DFT results

crystal & space group & theory & result \\
\hline
orthorhombic TaV$_2$Pd$_2$ & Fmmm & r²SCAN & conventional cell volume (20 atoms) 298.1 Å³ \\
melilite-type Sr$_2$MgSi$_2$O$_7$ & - & RPBE & unit cell volume 354.0 Å³; number of formula units Z 2; volume per atom 14.75 Å³ \\
tetragonal Ag$_2$BeSnS$_4$ & I-42m & HSE & unit cell volume (Z = 2) 339.2 Å³ \\
orthorhombic AlBN$_2$ & Pmn2$_1$ & SCAN+rVV10 & volume of the conventional unit cell 63.70 Å³; number of formula units Z 2 \\